First-principles data

AgInI4 (I-4) was studied in SCAN+rVV10, where its formation energy equals -0.71 eV atom⁻¹.

Within r2SCAN+rVV10, Bi2SnS4 (C2/m) is found to have a formation energy of -0.39 eV atom⁻¹.

Within r2SCAN, Na2Er2B2TeO10 (P21/c) is found to have a formation energy of -2.67 eV atom⁻¹.

Within r2SCAN+rVV10, ScS2 (P21/c) (spin polarisation off) is found to have a formation energy of -1.71 eV atom⁻¹.

In3SeS (P2/m) was studied in r2SCAN+SOC, where its formation energy equals -0.49 eV atom⁻¹.

Mg2ZnBN3 (P63/mmc) was studied in r2SCAN, where its formation energy equals -0.86 eV atom⁻¹.

Y3PBi2 (P-3m1) was studied in PBEsol, where its formation energy equals -1.16 eV atom⁻¹.

Within r2SCAN+rVV10, Na2CdF4 (Pbam) is found to have a formation energy of -2.76 eV atom⁻¹.